compound	symmetry	functional	result
BaSr$_{2}$Mg$_{2}$	P4/mbm	r2SCAN	average QTAIM atomic volume of Ba 39.6 Å³; average QTAIM atomic volume of Sr 27.3 Å³; average QTAIM atomic volume of Mg 55.8 Å³
CeCoIn$_{5}$	P4/mmm	r2SCAN	average QTAIM atomic volume of Ce 21.8 Å³; average QTAIM atomic volume of Co 16.2 Å³; average QTAIM atomic volume of In 24.6 Å³
Er$_{3}$Ga$_{5}$	Pnma	r2SCAN	average QTAIM atomic volume of Er 17.0 Å³; average QTAIM atomic volume of Ga 22.3 Å³
Ba$_{6}$Te$_{5}$	C2/m	r2SCAN+rVV10	average QTAIM atomic volume of Ba 34.1 Å³; average QTAIM atomic volume of Te 56.8 Å³